DFT results

Bi3ScO6 [P21/c] | DFT (r2SCAN) | elastic constant (C46): -4.8 GPa
Y2MnAgC [P4/mmm] | DFT (r2SCAN) | elastic constant (C11): 198 GPa | elastic constant (C12): 32.0 GPa | elastic constant (C13): 39.6 GPa | elastic constant (C33): 214 GPa | elastic constant (C44): 47.1 GPa | elastic constant (C66): 44.1 GPa
Ag3Zn2Al2 [#2] | DFT (r2SCAN) | elastic constant (C24): 19.0 GPa | elastic constant (C25): 0.2 GPa | elastic constant (C26): -1.6 GPa | elastic constant (C34): -7.3 GPa | elastic constant (C35): 0.6 GPa | elastic constant (C36): -0.9 GPa
ZnBeGe2N4 [#82] | DFT (r2SCAN) | elastic constant (C16): 0.5 GPa
HgSnSe [P3m1] | r2SCAN+rVV10 | elastic constant (C11): 48.3 GPa | elastic constant (C12): 13.6 GPa | elastic constant (C13): 21.4 GPa | elastic constant (C33): 30.3 GPa | elastic constant (C44): 14.9 GPa | elastic constant (C14): -10.9 GPa
InNbO4 [#13] | DFT (r2SCAN) | elastic constant (C11): 269 GPa | elastic constant (C12): 151 GPa | elastic constant (C13): 154 GPa | elastic constant (C22): 249 GPa | elastic constant (C23): 113 GPa | elastic constant (C33): 295 GPa
ZrZnInGa [Pmmm] | DFT (r2SCAN) | elastic constant (C44): 64.3 GPa | elastic constant (C55): 61.9 GPa | elastic constant (C66): 57.4 GPa
Sn3PS4F3 [#146] | DFT (r2SCAN) | elastic constant (C11): 12.1 GPa | elastic constant (C12): 6.5 GPa | elastic constant (C13): 6.3 GPa | elastic constant (C33): 37.2 GPa | elastic constant (C44): 8.6 GPa | elastic constant (C14): -1.0 GPa
KBe2(BO3)F2 [#155] | DFT (r2SCAN) | elastic constant (C11): 240 GPa | elastic constant (C12): 65.6 GPa | elastic constant (C13): 19.2 GPa | elastic constant (C33): 28.4 GPa | elastic constant (C44): 21.9 GPa | elastic constant (C14): 6.5 GPa
Ta2Cr [#139] | DFT (r2SCAN) | elastic constant (C11): 360 GPa | elastic constant (C12): 127 GPa | elastic constant (C13): 148 GPa | elastic constant (C33): 328 GPa | elastic constant (C44): 60.4 GPa | elastic constant (C66): 48.0 GPa
Co3Cr(PO4)4 [#6] | r2SCAN+U | elastic constant (C46): 2.2 GPa
Sc3Mg7 [#12] | DFT (r2SCAN) | elastic constant (C11): 70.5 GPa | elastic constant (C12): 37.8 GPa | elastic constant (C13): 31.3 GPa | elastic constant (C22): 97.3 GPa | elastic constant (C23): 4.6 GPa | elastic constant (C33): 103 GPa